Compound, Symmetry, Functional, Result, experiment
O8P2SnSr, C2/m, DSH, computed E_g 8.1 eV, "O8P2SnSr (phase not stated): optical gap = 3.76 eV (UV absorption edge, UV-Vis absorption)"
Sr2Zn4In3Ge (strontium zinc indium germanide), P-4m2, DFT (r2SCAN), dip position in the reflection spectrum 450 nm; R_min at the reflectivity dip 51 %, -